Computed values

rhombohedral potassium gold antimonide K5AuSb2 (R-3m) | r²SCAN | unit cell volume (hexagonal axes) 881.0 Å³ | number of formula units Z 3
CoAl2 (Fm-3m) | LDA | unit cell volume 171.8 Å³ | number of atoms in the cell 12
tetragonal copper gallium sulfide Cu9Ga13S24 (P-4) | HSE06+D3 | unit cell volume 861.1 Å³ | number of atoms in the cell 46
tetragonal intermetallic BaCa2Y (P4/mmm) | HSE03 | unit cell volume (Z = 1) 179.7 Å³